DFT results

According to r2SCAN, tetragonal RuRh<sub>3</sub>Zn<sub>2</sub> [P4/mmm, tetragonal] has a permittivity at 633 nm (ε1) of -14 and a permittivity at 633 nm (ε2) of 31.

According to r2SCAN, TiPtCu2Zn [P21/m] has a field gradient Vzz (Ti) of 2.48 ×10²¹ V/m², a field gradient's asymmetry (Ti) of 0.55, a quadrupole coupling size (Ti) of 14.8 MHz, a highest NQR line (Ti) of 3.08 MHz, a field gradient Vzz (Zn) of -1.90 ×10²¹ V/m² and a field gradient's asymmetry (Zn) of 0.25.

According to r2SCAN, 57R-SiC [R3m, rhombohedral] has a powder d of 6.08 pm/V, a largest d with pump and harmonic polarised alike of 10.6 pm/V and a Miller ratio of 0.035 pm/V.

At the r2SCAN level, a free-standing 2D crystal of Cu<sub>2</sub>MoCl<sub>6</sub> shows a largest spin moment on one atom of 1.823 μB.

At the PBEsol level, a neutral missing S atom (V<sub>S</sub>) (site 1 of 2) in tetragonal CaLa<sub>5</sub>S<sub>8</sub> [I-4, tetragonal] (28-atom supercell, referenced to the pure elements) shows a formation energy of 4.0 eV.

At the r²SCAN, intrinsic part, bands filled at 300 K level, cubic Pd<sub>7</sub>Te [Fm-3m, cubic] shows a spin Hall conductivity in r2SCAN with the spin along its own flow of 0 ħ/e S/cm and a spin Hall conductivity in r2SCAN of 705 ħ/e S/cm.

According to r2SCAN, Sr2AlO3H [I4mm] (-3% biaxial strain in the (110) plane) has a lowest optical phonon at the zone centre (negative if imaginary) of 132.5 cm⁻¹, a mean electronic relative permittivity of 3.579 and a long-wavelength refractive index (mean over directions) of 1.892.

At the r2SCAN level, tetragonal SrMg<sub>2</sub>AuSi [I4mm, tetragonal] shows a plasma frequency of 4.69 eV, a rms Fermi velocity of 7.26 ×10⁵ m/s, a resistivity times mean free path of 17.2 ×10⁻¹⁶ Ω m², a lowest plasma frequency of 3.90 eV, a highest plasma frequency of 5.95 eV and a resistivity times mean free path along best axis of 12.2 ×10⁻¹⁶ Ω m².